Simulation summary

Calculations on Pb3O4 (space group Pbam) with DFT-r2SCAN yield a unit-cell volume (Z = 2) of 238.6 Å³ and a volume per atom of 17.04 Å³.
With DFT-r2SCAN, we obtain for Nb5Co4Ge (niobium cobalt germanide) (space group C2/m) a unit-cell volume (Z = 4) of 575.6 Å³.
Calculations on tetragonal GeS2 (space group I-42d) with r2SCAN+rVV10 yield a unit-cell volume of 279.7 Å³ and a number of formula units Z of 4.
Calculations on V3Se4 (vanadium selenide) (space group P-1) with DFT-PBEsol yield a unit-cell volume of 119.1 Å³ and a number of formula units Z of 1.
Calculations on Hg4BeIn2Te8 (mercury beryllium indium telluride) (space group I-4m2) with r2SCAN+rVV10 yield a unit-cell volume (30 atoms) of 983.7 Å³.
With r2SCAN+rVV10, we obtain for KC6F (space group P-6m2) a unit-cell volume of 96.08 Å³ and a number of atoms in the cell of 8.
Calculations on Y5Ir2Te2 (yttrium iridium telluride) (space group Cmce) with DFT-r2SCAN yield a unit-cell volume (36 atoms) of 943.6 Å³.
Calculations on δ-SrSiO3 with DFT-r2SCAN yield a unit-cell volume of 446.1 Å³ and a number of formula units Z of 6.
With DFT-r2SCAN, we obtain for rock-salt NaCl (space group Fm-3m) a unit-cell volume of 175.3 Å³ and a number of atoms in the cell of 8.
Calculations on PbAl2Si2O8 (space group P-3) with r2SCAN+rVV10 yield a unit-cell volume (13 atoms) of 178.3 Å³.
Calculations on CsSb2F7 (space group C2) with DFT-r2SCAN yield a unit-cell volume of 375.4 Å³, a number of atoms in the cell of 20 and a volume per atom of 18.77 Å³.
Calculations on InAlF4 (space group P6222) with DFT-PBE yield a unit-cell volume of 449.3 Å³ and a number of formula units Z of 3.